r2SCAN+U gives chromous fluoride (space group Im-3m) a total magnetic moment per atom of 0.00 μ_B/atom.
r2SCAN with spin-orbit coupling, self-consistent gives MnRuIrGa (space group F-43m) a MAE per unit volume K in r2SCAN with self-consistent spin-orbit coupling of 12.64 MJ/m³ and an E_MCA per magnetic atom (self-consistent r2SCAN+SOC) of 4.271 meV.
r2SCAN+rVV10 predicts that CaBe2Si2 (space group I4/mmm) has a mean atomic volume of 15.0 Å³/atom.
anisotropic Eliashberg theory in PBEsol gives PdBiPo (space group P213) a Tc obtained by solving the anisotropic Eliashberg equations of 0.2 K.
DFT (PBEsol) gives GaAlO3 (space group Cm) a mean nearest-neighbour (NN) distance of gallium for a coordination number of 4 of 1.898 Å.
DFT (r2SCAN) predicts that Ba2P (space group Pnma) has a maximum local moment m_max of 0.16 Bohr magnetons, a volume magnetization μ0M of 0.10 T, an absolute value of the spin polarization at EF of 45 % and a min(E_non-FM) − EFM of 45 meV per magnetic atom.
DFT (r2SCAN) gives low-cristobalite aluminum orthophosphate (space group C2221) a crystal density of 2.31 g/cm3, a decomposition energy (negative if stable) of 7 meV per atom and a cohesive energy (E_coh) of 5.91 eV per atom. Measurements on AlPO4 (C2221) find a density of 2.28 g/cm³ (orthorhombic (pseudotetragonal), calculated from X-ray cell).
PET-OMAD-S (machine-learned potential) gives zinc-blende cadmium(II) telluride (biaxially strained by +3% in the (001) plane, cell otherwise fixed) a minimum optical phonon frequency ω_min at the Γ point (imaginary modes negative) of 128.6 cm⁻¹.